Computed values

cubic Cs2PdBr6 was studied in r2SCAN, where its cell volume V equals 1249 Å³ and its number of formula units Z equals 4.
Within PBEsol, TaPt [P4/nmm] is found to have a cell volume V (Z = 2) of 65.74 Å³.
IrSbTe [Pmn2_1, orthorhombic] was studied in PBEsol, where its cell volume V (6 atoms) equals 136.8 Å³.
Mg6In2N [Fm-3m, cubic] was studied in rev-vdW-DF2, where its cell volume V equals 692.3 Å³ and its number of atoms in the cell equals 36.
Within r2SCAN+U+rVV10, Fe2TiCl6 [C2/m, monoclinic] is found to have a cell volume V of 395.6 Å³ and a number of formula units Z of 2.
Within LDA, Sn4S3Se5 [Cm, monoclinic] is found to have a cell volume V of 564.7 Å³, a number of formula units Z of 2 and a volume per atom of 23.53 Å³.
TaNb4N5 [C2/m, monoclinic] was studied in PBE, where its cell volume V equals 216.8 Å³, its number of formula units Z equals 2 and its volume per atom equals 10.84 Å³.
ScGe2SbTe5 [P3m1, trigonal] was studied in rVV10, where its cell volume V (Z = 1) equals 276.0 Å³.